DFT results

[HSE06 + spin-orbit coupling] strontium zinc oxide SrZn2O3 [Immm], holes: 300 K Seebeck coefficient when doped to 1e+18 carriers per cubic centimeter = 647 μV K⁻¹, 300 K Seebeck coefficient when doped to 1e+19 carriers per cubic centimeter = 449 μV K⁻¹, 300 K Seebeck coefficient when doped to 1e+20 carriers per cubic centimeter = 255 μV K⁻¹, 300 K Seebeck coefficient when doped to 1e+21 carriers per cubic centimeter = 83 μV K⁻¹
[HSE06 + spin-orbit coupling] barium niobium oxide Ba2Nb2O7 [Cmc21], electrons: 300 K Seebeck coefficient when doped to 1e+18 carriers per cubic centimeter = -558 μV K⁻¹, 300 K Seebeck coefficient when doped to 1e+19 carriers per cubic centimeter = -361 μV K⁻¹, 300 K Seebeck coefficient when doped to 1e+20 carriers per cubic centimeter = -175 μV K⁻¹, 300 K Seebeck coefficient when doped to 1e+21 carriers per cubic centimeter = -68 μV K⁻¹
[r2SCAN + spin-orbit coupling] C16H8Cl2Cu2N4O2 [P-1], electrons (remark: The undoped crystal's own electrons and holes change the coefficient by 10 μV/K or more up to 10¹⁹ per cm³ at 300 K, up to 10²⁰ at 600 K and up to 10²¹ at 900 K, and the second set's often at heavier doping and lower temperature too. Those values, of which some even have their sign reversed, hang on the gap, and on giving electrons and holes the same relaxation time. r2SCAN usually makes a gap too narrow. HSE06 gives these bands a gap of 0.80 eV; The electrons are so heavy that they may hop rather than move in bands, which the calculation assumes): 300 K Seebeck coefficient when doped to 1e+18 carriers per cubic centimeter = -96 μV K⁻¹, 300 K Seebeck coefficient when doped to 1e+19 carriers per cubic centimeter = -346 μV K⁻¹, 300 K Seebeck coefficient when doped to 1e+20 carriers per cubic centimeter = -270 μV K⁻¹, 300 K Seebeck coefficient when doped to 1e+21 carriers per cubic centimeter = -74 μV K⁻¹
[r2SCAN + spin-orbit coupling] Cs3OCl [Pnma], holes (remark: The holes are so heavy that they may hop rather than move in bands, which the calculation assumes): 300 K Seebeck coefficient when doped to 1e+18 carriers per cubic centimeter = 788 μV K⁻¹, 300 K Seebeck coefficient when doped to 1e+19 carriers per cubic centimeter = 590 μV K⁻¹, 300 K Seebeck coefficient when doped to 1e+20 carriers per cubic centimeter = 391 μV K⁻¹, 300 K Seebeck coefficient when doped to 1e+21 carriers per cubic centimeter = 188 μV K⁻¹
[r2SCAN + spin-orbit coupling] β-silver orthovanadate, holes (remark: The undoped crystal's own electrons and holes change the coefficient by 10 μV/K or more up to 10¹⁸ per cm³ at 600 K and up to 10¹⁹ at 900 K, and the second set's often at heavier doping and lower temperature too. Those values, of which some even have their sign reversed, hang on the gap, and on giving electrons and holes the same relaxation time. r2SCAN usually makes a gap too narrow. HSE06 gives these bands a gap of 1.98 eV): 300 K Seebeck coefficient when doped to 1e+18 carriers per cubic centimeter = 676 μV K⁻¹, 300 K Seebeck coefficient when doped to 1e+19 carriers per cubic centimeter = 478 μV K⁻¹, 300 K Seebeck coefficient when doped to 1e+20 carriers per cubic centimeter = 285 μV K⁻¹, 300 K Seebeck coefficient when doped to 1e+21 carriers per cubic centimeter = 117 μV K⁻¹
[HSE06 + spin-orbit coupling] barium hafnium sulfide Ba2HfS4 [I4/mmm], electrons: 300 K Seebeck coefficient when doped to 1e+18 carriers per cubic centimeter = -447 μV K⁻¹, 300 K Seebeck coefficient when doped to 1e+19 carriers per cubic centimeter = -249 μV K⁻¹, 300 K Seebeck coefficient when doped to 1e+20 carriers per cubic centimeter = -68 μV K⁻¹
[HSE06 + spin-orbit coupling] Sc2GeO5 [C2/c], electrons: 300 K Seebeck coefficient when doped to 1e+18 carriers per cubic centimeter = -433 μV K⁻¹, 300 K Seebeck coefficient when doped to 1e+19 carriers per cubic centimeter = -243 μV K⁻¹, 300 K Seebeck coefficient when doped to 1e+20 carriers per cubic centimeter = -96 μV K⁻¹, 300 K Seebeck coefficient when doped to 1e+21 carriers per cubic centimeter = -15 μV K⁻¹
[r2SCAN + spin-orbit coupling] aluminium antimonate [Cmmm], holes: 300 K Seebeck coefficient when doped to 1e+18 carriers per cubic centimeter = 532 μV K⁻¹, 300 K Seebeck coefficient when doped to 1e+19 carriers per cubic centimeter = 336 μV K⁻¹, 300 K Seebeck coefficient when doped to 1e+20 carriers per cubic centimeter = 154 μV K⁻¹, 300 K Seebeck coefficient when doped to 1e+21 carriers per cubic centimeter = 45 μV K⁻¹
[HSE06 + spin-orbit coupling] lead diselenide [Pa-3], holes: 300 K Seebeck coefficient when doped to 1e+18 carriers per cubic centimeter = 333 μV K⁻¹, 300 K Seebeck coefficient when doped to 1e+19 carriers per cubic centimeter = 154 μV K⁻¹, 300 K Seebeck coefficient when doped to 1e+20 carriers per cubic centimeter = 48 μV K⁻¹
[HSE06 + spin-orbit coupling] C2H9NO6P2 [P-1], electrons: 300 K Seebeck coefficient when doped to 1e+18 carriers per cubic centimeter = -459 μV K⁻¹, 300 K Seebeck coefficient when doped to 1e+19 carriers per cubic centimeter = -265 μV K⁻¹, 300 K Seebeck coefficient when doped to 1e+20 carriers per cubic centimeter = -101 μV K⁻¹, 300 K Seebeck coefficient when doped to 1e+21 carriers per cubic centimeter = -21 μV K⁻¹
[HSE06 + spin-orbit coupling] thallium bismuth ditelluride [R-3m], holes: 300 K Seebeck coefficient when doped to 1e+18 carriers per cubic centimeter = 137 μV K⁻¹, 300 K Seebeck coefficient when doped to 1e+19 carriers per cubic centimeter = 171 μV K⁻¹, 300 K Seebeck coefficient when doped to 1e+20 carriers per cubic centimeter = 73 μV K⁻¹, 300 K Seebeck coefficient when doped to 1e+21 carriers per cubic centimeter = 38 μV K⁻¹
[HSE06 + spin-orbit coupling] rhombohedral dibismuth triselenide [R-3m], holes: 300 K Seebeck coefficient when doped to 1e+18 carriers per cubic centimeter = 225 μV K⁻¹, 300 K Seebeck coefficient when doped to 1e+19 carriers per cubic centimeter = 139 μV K⁻¹, 300 K Seebeck coefficient when doped to 1e+20 carriers per cubic centimeter = 122 μV K⁻¹
[r2SCAN + spin-orbit coupling] RbScS2O8 [P-3m1], electrons: 300 K Seebeck coefficient when doped to 1e+18 carriers per cubic centimeter = -578 μV K⁻¹, 300 K Seebeck coefficient when doped to 1e+19 carriers per cubic centimeter = -381 μV K⁻¹, 300 K Seebeck coefficient when doped to 1e+20 carriers per cubic centimeter = -190 μV K⁻¹, 300 K Seebeck coefficient when doped to 1e+21 carriers per cubic centimeter = -42 μV K⁻¹
[HSE06 + spin-orbit coupling] defect chalcopyrite Al2HgSe4 [I-4], holes: 300 K Seebeck coefficient when doped to 1e+18 carriers per cubic centimeter = 574 μV K⁻¹, 300 K Seebeck coefficient when doped to 1e+19 carriers per cubic centimeter = 384 μV K⁻¹, 300 K Seebeck coefficient when doped to 1e+20 carriers per cubic centimeter = 228 μV K⁻¹, 300 K Seebeck coefficient when doped to 1e+21 carriers per cubic centimeter = 107 μV K⁻¹
[HSE06 + spin-orbit coupling] mercury cadmium selenide HgCdSe2 [Pmn21], holes: 300 K Seebeck coefficient when doped to 1e+18 carriers per cubic centimeter = 453 μV K⁻¹, 300 K Seebeck coefficient when doped to 1e+19 carriers per cubic centimeter = 268 μV K⁻¹, 300 K Seebeck coefficient when doped to 1e+21 carriers per cubic centimeter = 40 μV K⁻¹
[HSE06 + spin-orbit coupling] magnesium pyrovanadate [C2/c], electrons: 300 K Seebeck coefficient when doped to 1e+18 carriers per cubic centimeter = -728 μV K⁻¹, 300 K Seebeck coefficient when doped to 1e+19 carriers per cubic centimeter = -529 μV K⁻¹, 300 K Seebeck coefficient when doped to 1e+20 carriers per cubic centimeter = -331 μV K⁻¹, 300 K Seebeck coefficient when doped to 1e+21 carriers per cubic centimeter = -134 μV K⁻¹
[r2SCAN + spin-orbit coupling] zirconium ruthenium platinum antimonide Zr2RuPtSb2 [I-42d], electrons (remark: The undoped crystal's own electrons and holes change the coefficient by 10 μV/K or more up to 10¹⁸ per cm³ at 900 K, and the second set's often at heavier doping and lower temperature too. Those values hang on the gap, and on giving electrons and holes the same relaxation time. HSE06 gives these bands a gap of 1.59 eV): 300 K Seebeck coefficient when doped to 1e+18 carriers per cubic centimeter = -572 μV K⁻¹, 300 K Seebeck coefficient when doped to 1e+19 carriers per cubic centimeter = -376 μV K⁻¹, 300 K Seebeck coefficient when doped to 1e+20 carriers per cubic centimeter = -191 μV K⁻¹, 300 K Seebeck coefficient when doped to 1e+21 carriers per cubic centimeter = -74 μV K⁻¹
[HSE06 + spin-orbit coupling] CdCu2GeTe3Se [Cm], electrons: 300 K Seebeck coefficient when doped to 1e+18 carriers per cubic centimeter = -322 μV K⁻¹, 300 K Seebeck coefficient when doped to 1e+19 carriers per cubic centimeter = -148 μV K⁻¹, 300 K Seebeck coefficient when doped to 1e+20 carriers per cubic centimeter = -52 μV K⁻¹
[r2SCAN + spin-orbit coupling] Bi4Te3Se3 [R3m], holes (remark: The undoped crystal's own electrons and holes change the coefficient by 10 μV/K or more up to 10¹⁹ per cm³ at 300 K, up to 10²⁰ at 600 K and up to 10²⁰ at 900 K, and the second set's often at heavier doping and lower temperature too. Those values hang on the gap, and on giving electrons and holes the same relaxation time. r2SCAN usually makes a gap too narrow. HSE06 gives these bands a gap of 0.17 eV): 300 K Seebeck coefficient when doped to 1e+18 carriers per cubic centimeter = 176 μV K⁻¹, 300 K Seebeck coefficient when doped to 1e+19 carriers per cubic centimeter = 293 μV K⁻¹, 300 K Seebeck coefficient when doped to 1e+20 carriers per cubic centimeter = 132 μV K⁻¹, 300 K Seebeck coefficient when doped to 1e+21 carriers per cubic centimeter = 23 μV K⁻¹
[r2SCAN + spin-orbit coupling] KAs4O6Br [P6/mmm], holes: 300 K Seebeck coefficient when doped to 1e+18 carriers per cubic centimeter = 621 μV K⁻¹, 300 K Seebeck coefficient when doped to 1e+19 carriers per cubic centimeter = 424 μV K⁻¹, 300 K Seebeck coefficient when doped to 1e+20 carriers per cubic centimeter = 232 μV K⁻¹, 300 K Seebeck coefficient when doped to 1e+21 carriers per cubic centimeter = 75 μV K⁻¹
[HSE06 + spin-orbit coupling] GeS2 [P42/nmc], electrons: 300 K Seebeck coefficient when doped to 1e+18 carriers per cubic centimeter = -315 μV K⁻¹, 300 K Seebeck coefficient when doped to 1e+19 carriers per cubic centimeter = -138 μV K⁻¹, 300 K Seebeck coefficient when doped to 1e+20 carriers per cubic centimeter = -47 μV K⁻¹
[HSE06 + spin-orbit coupling] yttrium tantalum oxide YTa3O9 [P21/m], holes: 300 K Seebeck coefficient when doped to 1e+18 carriers per cubic centimeter = 734 μV K⁻¹, 300 K Seebeck coefficient when doped to 1e+19 carriers per cubic centimeter = 536 μV K⁻¹, 300 K Seebeck coefficient when doped to 1e+20 carriers per cubic centimeter = 340 μV K⁻¹, 300 K Seebeck coefficient when doped to 1e+21 carriers per cubic centimeter = 153 μV K⁻¹
[r2SCAN + spin-orbit coupling] Ca6PtO8 [Fm-3m], holes: 300 K Seebeck coefficient when doped to 1e+18 carriers per cubic centimeter = 733 μV K⁻¹, 300 K Seebeck coefficient when doped to 1e+19 carriers per cubic centimeter = 534 μV K⁻¹, 300 K Seebeck coefficient when doped to 1e+20 carriers per cubic centimeter = 337 μV K⁻¹, 300 K Seebeck coefficient when doped to 1e+21 carriers per cubic centimeter = 144 μV K⁻¹
[r2SCAN + spin-orbit coupling] Ba3V4O13 [C2/c], holes (remark: The holes are so heavy that they may hop rather than move in bands, which the calculation assumes): 300 K Seebeck coefficient when doped to 1e+18 carriers per cubic centimeter = 759 μV K⁻¹, 300 K Seebeck coefficient when doped to 1e+19 carriers per cubic centimeter = 561 μV K⁻¹, 300 K Seebeck coefficient when doped to 1e+20 carriers per cubic centimeter = 362 μV K⁻¹, 300 K Seebeck coefficient when doped to 1e+21 carriers per cubic centimeter = 155 μV K⁻¹